Simulation summary

At the PBEsol level, a neutral S(Pd) center in UPd₂S₄ (C2/c) (28-atom supercell) shows an average nearest-neighbor outward relaxation at the defect site of -0.022 Å and a max. displacement of host atoms of 0.128 Å.
According to r²SCAN+rVV10, Si₃Cl₈ (F4̄3c) has a heat of formation of -1.34 eV/atom.
According to PBEsol, TlCuMnSe₂ (I4̄m2) (remark: not the ground state; doubtful: the moment doesn't fit the electron count, so bands are partly filled on this k-mesh) has a maximum site-projected spin moment of 3.992 μ_B.
At the HSE06 level, half-Heusler LiMgSb (F-43m) shows a computed Eg (direct) of 2.47 eV and a computed band gap including spin-orbit coupling of 1.45 eV.
At the r2SCAN level, Mg₃TiCo₂ (Fd3̄m) shows a largest sphere-integrated spin magnetic moment of 1.18 μ_B and an energy by which the best altermagnetic configuration is favored over the best non-altermagnetic one of -79 meV per magnetic atom.
At the r²SCAN + SOC level, KTl₄I₅ (Immm) shows a valence-band spin splitting Δv of 0.00 meV, a valence-band spin-splitting coefficient α of 0.00 eV Å, an energy separation of the spin-split conduction bands of 0.00 meV and a conduction-band spin-splitting coefficient α of 0.00 eV Å.
At the r2SCAN level, HfFeIrSn (F4̄3m) shows an unscreened Drude plasma energy of 3.02 eV, a lowest plasmon frequency of 19.56 eV, a solar absorptance at zero transmittance of 53 %, a luminous transmittance of a 10 nm thick film of 33 % and an average interband ε₂ between 800 and 2500 nm of 24.
According to r2SCAN, ZrPdCu (I4mm) has a mean Bader effective charge QB of Zr of 1.65 e, a mean Bader effective charge QB of Pd of -1.10 e and a mean Bader effective charge QB of Cu of -0.55 e.
At the r2SCAN level, La₂B₈O₁₅ (P2/c) shows a stiffness coefficient c46 of 20.3 GPa.
According to BEEF-vdW, CsKSr₂STe₂ (Cm) has a directionally averaged hole effective mass (harmonic mean) of 0.595 mₑ.
According to r²SCAN+rVV10, CdSnSbAs (I2₁2₁2₁) has a solar absorptance at zero transmittance of 60 %, a luminous transmittance of a 10 nm thick film of 39 %, an energy width ΔE of the hyperbolic window of 0.00 eV and an average interband ε₂ between 800 and 2500 nm of 6.3.
At the r2SCAN level, BaNi₂Ge₂ (C2/m) shows an intraband plasma frequency of 3.16 eV, a √⟨v_F²⟩ of 4.66 ×10⁵ m/s, a product of resistivity and mean free path of 23.8 ×10⁻¹⁶ Ω m², a min. plasma freq. of 2.95 eV, a maximum plasma frequency of 3.34 eV and a ρλ along the most favorable axis of 23.1 ×10⁻¹⁶ Ω m².
At the r²SCAN+rVV10 level, Na4MgWO6 (P-1) shows a net magnetic moment μ of 0.00 μB per atom.
According to PET-OMat-S+D3(BJ) (machine-learned potential), Ba₃InN₃ (P6₃/m) has a minimum optical phonon frequency ω_min at the Γ point (imaginary modes negative) of 65.93 cm-1, a lattice thermal conductivity (κxx + κyy + κzz)/3 at 300 K of 2.129 W/m·K, a lattice thermal conductivity perpendicular to the c axis at 300 K of 1.841 W/m·K, a c-axis lattice thermal conductivity at 300 K of 2.704 W/m·K and a directionally averaged lattice thermal conductivity at 300 K without isotope scattering of 2.132 W/m·K.
At the HSE06 level, A15 Cr₃Rh (Pm3̄n) (+1% biaxial strain in (001), no Poisson relaxation) shows a mean density of states in a window of roughly ±0.2 eV centred on EF of 0.788 states/eV per atom, an E_strain of 4.891 meV/atom and a mean in-plane stress (negative in compression) of 6.600 GPa.
At the r²SCAN+rVV10 shifted to the HSE06 gap level, Cs₃InO₃ (P2₁/c) shows a direct absorption onset at α = 1 μm⁻¹ of 4.05 eV, a computed offset of the absorption onset above the band gap of 0.29 eV, a direct absorption onset at α = 10 μm⁻¹ of 4.62 eV, an absorption coefficient at 589 nm from direct transitions of 0.00 per μm and an ideal PCE at 0.5 μm absorber thickness (direct transitions only) of 0.0 %.
According to r²SCAN+U, CuReO₄ (P3₁21) has a volume of 16.9 Å3/atom.
At the r²SCAN+D3(BJ) level, ZrS₂ (P6₃mc) (-3% isotropic strain within the (0001) plane) shows a minimum optical phonon frequency ω_min at the Γ point (imaginary modes negative) of 24.44 cm-1.
At the r²SCAN+rVV10 level, MgZnGa₂Al₂Te₂Se₆ (P3m1) shows a density of 4.76 g/cm³, a cohesive energy of the solid of 3.54 eV/atom and an electronic DOS g(EF) of 0.045 per eV per atom.
According to r²SCAN+rVV10, Cd₄ZnTe₅ (R3m) has a shear modulus of elasticity of 14.8 GPa, a modulus of elasticity of 40.0 GPa, a Poisson ratio of 0.35, a density of 5.74 g/cm³, a bulk modulus under hydrostatic loading of 43.6 GPa and a Ranganathan–Ostoja-Starzewski anisotropy index of 0.93.
At the r2SCAN level, CdZn₃S₃Se (Cm) shows a modulus of rigidity (Hill average) of 27.57 GPa, a Hill Young's modulus EH of 73.04 GPa, a Poisson's ratio (Hill) of 0.325, a longitudinal sound speed in the polycrystalline material of 4.782 km s⁻¹ and a transverse acoustic velocity vT in polycrystalline form of 2.437 km s⁻¹.
At the r2SCAN level, EuGa2As2O7 (R32) shows a magnetisation μ0M of 0.42 T.
According to r2SCAN, PtN2 (Pa-3) has a vibrational free energy at 50 K of 100 meV/atom, a vibrational free energy at 100 K of 100 meV/atom, a vibrational free energy at 200 K of 95 meV/atom, a vibrational free energy at 298 K of 85 meV/atom, a vibrational free energy at 600 K of 26 meV/atom and a vibrational free energy at 1000 K of -103 meV/atom.
At the HSE06 level, SrRh₂O₄ (0 1 0) (Pmmn) (top layer half a layer of Sr, then 2 O, from the bulk band edges) shows a surface ionization potential of 2.39 eV.